Calculations on MnFeAl2 (P4/mmm, #123) with r2SCAN yield an E_f of -0.3 eV per atom.
Calculations on C11H15BO3 (P-1, #2) with r²SCAN+rVV10 yield a ΔE_hull of 150 meV atom⁻¹, a cohesion energy of 4.85 eV per atom and a ρ of 1.39 g cm⁻³.
Calculations on YPt7Sb2P2 (I4/mmm) with r2SCAN yield a width of the hyperbolic region of 0.00 eV and a mean interband ε″ (800–2500 nm) of 39.
Calculations on CsDyCdTe3 (Cmcm, #63) with r²SCAN+rVV10 yield a Cs RMS displacement per axis at 0 K of 0.051 Å, a Dy RMS displacement per axis at 0 K of 0.039 Å, a Cd RMS displacement per axis at 0 K of 0.046 Å and a Te RMS displacement per axis at 0 K of 0.041 Å.
Calculations on MgRuO4F (C2/m) with PBEsol+DMFT yield a highest long-lived on-site d-electron moment in the paramagnetic (PM) phase of 0.486 Bohr magnetons and a largest instantaneous d-shell moment m_inst of 1.704 Bohr magnetons.
Calculations on PtAg (P-6m2) with PBEsol yield an E_f of 0.0 eV per atom.
With r2SCAN, we obtain for Nb12MoW3 (I4/mmm) (-0.5% biaxial strain in the (001) plane) a calculated energy band gap of 0.0 eV.
Calculations on C7H11NO8Sr (P-1, #2) with r²SCAN+rVV10 yield a conduction-band effective mass of 19.00 m0.
Calculations on Sr2WMoO6 (P21/c, #14) with r²SCAN+U yield an E_f of -2.7 eV per atom.
With WC, we obtain for Y6SnGeC2 (Fm-3m, #225) a density of states N(E) averaged over approximately EF ± 0.4 eV of 0.413 states/eV per atom.
With rSCAN, we obtain for Cs4BeAsP (R3m) a hole effective mass (harmonic mean over directions) of 1.295 m0.
Calculations on YAsSe (I4/mmm) with r2SCAN yield an yttrium 4d occupation number per atom of 1.9, an arsenic 4s occupation number per atom of 1.7, a barycentre of the filled part of the As 4s band referenced to the Fermi energy of -10.52 eV, an arsenic 4p occupation number per atom of 3.4, a barycentre of the filled part of the As 4p band referenced to the Fermi energy of -2.83 eV and a selenium 4p occupation number per atom of 4.6.